Computed values

1. rhombohedral BaNa₄P₂ (#166): PET-OMat-S+D3(BJ) (machine-learned potential) unit cell volume (hexagonal axes, 21 atoms) 512.0 Å³
2. tetragonal CoFeMn (#107): GGA-PBEsol unit cell volume (Z = 2) 66.33 Å³, volume per atom 11.06 Å³
3. monoclinic Ni₄Ir₃ (#12): GGA-PBEsol unit cell volume (14 atoms) 168.4 Å³, volume per atom 12.03 Å³
4. trigonal Be₁₀Mg₃N₈ (#164): r²SCAN unit cell volume (21 atoms) 159.2 Å³
5. LiInS2 (P3m1): r²SCAN unit cell volume 81.96 Å³, number of atoms in the cell 4, volume per atom 20.49 Å³
6. NpPt5Si (P4/mmm): r²SCAN unit cell volume (7 atoms) 117.9 Å³
7. ZrCu3S4 (P-43m): DFT-LDA unit cell volume 156.4 Å³, number of atoms in the cell 8
8. Sc2YAlN4 (P4mm): GGA-PBEsol unit cell volume 92.43 Å³, number of formula units Z 1
9. GeTe (P63mc): r2SCAN+rVV10 unit cell volume (8 atoms) 226.9 Å³
10. NbRu6In5 (Cmmm): r²SCAN unit cell volume 390.0 Å³, number of formula units Z 2, volume per atom 16.25 Å³
11. orthorhombic AlGaBeO₄ (#62): GGA-PBEsol unit cell volume 241.6 Å³, number of atoms in the cell 28
12. CsHI4 (P-1): r2SCAN+rVV10 unit cell volume 509.5 Å³, number of atoms in the cell 12